Computed values

## Ta4ZrFe5 (space group P4/mmm), at 6 GPa
DFT-r2SCAN results
volume: 14.3 Å³/atom

## CaScS₂ (space group P6₃/mmc)
DFT-PBEsol results
remark: without LO-TO splitting
highest zone-center phonon: 314 cm-1